Simulation summary

Formula & Symmetry & Theory & Result \\
\hline
rock-salt CaSe & Fm-3m & r2SCAN+rVV10, at 300 K with vibrations & volume of the unit cell (Z = 4) 209.1 Å³; volume per atom 26.14 Å³ \\
C$_{4}$Hf$_{2}$SiZr & No. 160 & optPBE-vdW & volume of the unit cell (hexagonal axes, Z = 3) 283.3 Å³ \\
Fe$_{6}$Mn$_{6}$Zr & No. 8 & DFT-r2SCAN & volume of the unit cell (26 atoms) 355.2 Å³ \\
AlGe$_{24}$Pt$_{11}$ & No. 10 & DFT-r2SCAN & volume of the unit cell (36 atoms) 640.1 Å³ \\
Al$_{2}$Ba$_{3}$Pd$_{7}$ & No. 166 & DFT-r2SCAN & volume of the unit cell (hexagonal axes) 744.1 Å³; number of atoms in the cell 36 \\
bismuth arsenide (BiAs) & No. 225 & r2SCAN+rVV10 & volume of the unit cell (Z = 4) 212.0 Å³ \\
As$_{3}$PZn$_{6}$ & No. 166 & DFT-r2SCAN & volume of the unit cell (hexagonal axes) 586.1 Å³; number of formula units Z 3 \\
GaGeKS$_{3}$Se & No. 1 & PET-OMat-S+D3(BJ) (machine-learned potential) & volume of the unit cell 190.4 Å³; number of formula units Z 1 \\
Bi$_{3}$Te$_{4}$ & No. 65 & r2SCAN+rVV10 & volume of the unit cell (Z = 2) 499.5 Å³ \\
D019 Ti3Sn & P63/mmc & BEEF-vdW & volume of the unit cell (Z = 2) 144.1 Å³ \\
rock-salt strontium sulphide & No. 225 & DFT-r2SCAN & volume of the unit cell 221.1 Å³; number of atoms in the cell 8 \\
WRe4Al & F-43m & DFT-PBEsol & volume of the unit cell 374.5 Å³; number of atoms in the cell 24; volume per atom 15.60 Å³ \\
HoBO3 & R-3c & DFT-r2SCAN & volume of the unit cell (hexagonal axes) 350.1 Å³; number of atoms in the cell 30 \\
Cu2ZnGeSe4 & Pmn21 & DFT-PBEsol & volume of the unit cell 343.3 Å³; number of atoms in the cell 16 \\
As$_{3}$Ga$_{3}$Si & No. 146 & DFT-r2SCAN & volume of the unit cell (hexagonal axes, 42 atoms) 939.1 Å³; volume per atom 22.36 Å³ \\
MgMoO$_{6}$Se & No. 148 & r2SCAN+U & volume of the unit cell (hexagonal axes) 753.3 Å³; number of formula units Z 6; volume per atom 13.95 Å³ \\
Al$_{3}$CuNi$_{2}$ & No. 65 & DFT-PBEsol & volume of the unit cell (Z = 2) 144.9 Å³; volume per atom 12.07 Å³ \\
AlCoRu & No. 63 & PET-OMat-S (machine-learned potential) & volume of the unit cell (Z = 4) 156.3 Å³ \\
Hf12Re3Os6Ag5 & Cmmm & DFT-r2SCAN & volume of the unit cell (52 atoms) 914.7 Å³ \\
C$_{2}$Cs$_{2}$Pt & No. 164 & DFT-PBE & volume of the unit cell (5 atoms) 149.6 Å³ \\
titanium sesquioxide (Ti$_{2}$O$_{3}$) & No. 70 & r2SCAN+U & volume of the unit cell (80 atoms) 884.8 Å³ \\
LaO$_{8}$V$_{2}$Y & No. 119 & PET-OMAD-S (machine-learned potential) & volume of the unit cell 341.4 Å³; number of formula units Z 2 \\
Cd$_{5}$SSe$_{4}$ & No. 160 & r2SCANh & volume of the unit cell (hexagonal axes) 839.6 Å³; number of formula units Z 3 \\
Ag$_{2}$CsF$_{3}$ & No. 71 & vdW-DF3-opt2 & volume of the unit cell (12 atoms) 227.5 Å³ \\